tetragonal lanthanum copper oxysulfide (001) covered by cubic thorium mononitride (100) / r²SCAN+rVV10 (remark: this method failed a lab check: work of separation) / separation work: 2.00 J/m^2
monoclinic bismuth vanadate (010) covered by tetragonal Na2HgO2(001) / r²SCAN+rVV10 / separation work: 0.425 J/m^2 / d_min (film–substrate): 2.52 angstrom / interface dipole: -1.74 eV
Cmc21 WP2(111) on P21/c Ba3As14(010) / r²SCAN+rVV10 (remark: this method failed a lab check: work of separation) / separation work: 1.00 J/m^2
P63/mmc Zr(10-11) on P6/mmm HfB2(11-20), fit 2 / r²SCAN+rVV10 / separation work: 5.37 J/m^2 / d_min (film–substrate): 2.52 angstrom / contact potential difference (CPD): -0.618 eV
Pm-3m SrHg(110) on Pmmn CrSBr(001) / r²SCAN+rVV10 (remark: this method failed a lab check: work of separation) / separation work: 0.95 J/m^2
Fm-3m KF(100) on P42/nmc ZrO2(100), fit 2 / r²SCAN+rVV10 / separation work: 0.741 J/m^2 / d_min (film–substrate): 2.13 angstrom / interface dipole: -2.06 eV
rhombohedral RbNdO2(10-14) covered by cubic ScPd3(110) / r²SCAN+rVV10 (remark: this method failed a lab check: work of separation) / separation work: 1.41 J/m^2
cubic lanthanum oxide (110) covered by tetragonal PZT 50/50 (100) [perovskite (110)] / r²SCAN+rVV10 / separation work: 1.93 J/m^2 / d_min (film–substrate): 2.05 angstrom / interface dipole: 1.96 eV